First-principles data

We ran r2SCAN on Y3GaN [Pm-3m, No. 221] and found that its elongation of the equilibrium crystal habit is 1, its Wulff shape flatness is 1, its area fraction of the dominant facet family in the Wulff shape is 53 %, its average surface energy of the equilibrium crystal shape is 1.251 J m-2, its energy of formation of a 5 nm nanocrystal is -0.913 eV/atom and its sphericity of the Wulff shape is 0.94.

We ran r2SCAN on In3GeO6 [Cmc21, No. 36] and found that its elongation of the equilibrium crystal habit is 1.03, its Wulff shape flatness is 1.04, its area fraction of the dominant facet family in the Wulff shape is 55 %, its average surface energy of the equilibrium crystal shape is 0.461 J m-2, its energy of formation of a 5 nm nanocrystal is -1.621 eV/atom and its sphericity of the Wulff shape is 0.92.

We ran r2SCAN on MoFe2 Laves phase [P63/mmc, No. 194] and found that its elongation of the equilibrium crystal habit is 1.01, its Wulff shape flatness is 1, its area fraction of the dominant facet family in the Wulff shape is 27 %, its average surface energy of the equilibrium crystal shape is 2.68 J m-2, its energy of formation of a 5 nm nanocrystal is 0.409 eV/atom and its sphericity of the Wulff shape is 0.98.

When HfBi2 [Pnnm] is calculated with r²SCAN+rVV10, the elongation of the equilibrium crystal habit is 1.01, the Wulff shape flatness is 1, the area fraction of the dominant facet family in the Wulff shape is 21 %, the average surface energy of the equilibrium crystal shape is 0.91 J m-2, the energy of formation of a 5 nm nanocrystal is -0.011 eV/atom and the sphericity of the Wulff shape is 0.96.

We ran r²SCAN+rVV10 on La4AsS3 [I4/mmm, No. 139] and found that its elongation of the equilibrium crystal habit is 1, its Wulff shape flatness is 1, its average surface energy of the equilibrium crystal shape is 0.81 J m-2, its energy of formation of a 5 nm nanocrystal is -2.121 eV/atom and its proportion of the equilibrium crystal habit covered by {001} faces is 33.2 %.

We ran r2SCAN on α-lead dioxide [Pbcn, No. 60] and found that its elongation of the equilibrium crystal habit is 1.13, its Wulff shape flatness is 1.12, its area fraction of the dominant facet family in the Wulff shape is 37 %, its average surface energy of the equilibrium crystal shape is 0.92 J m-2, its energy of formation of a 5 nm nanocrystal is -0.861 eV/atom and its sphericity of the Wulff shape is 0.93.

When ZrOsAl [Amm2, No. 38] is calculated with r2SCAN, the elongation of the equilibrium crystal habit is 1.02, the Wulff shape flatness is 1.12, the average surface energy of the equilibrium crystal shape is 2.13 J m-2, the energy of formation of a 5 nm nanocrystal is -0.289 eV/atom and the sphericity of the Wulff shape is 0.97.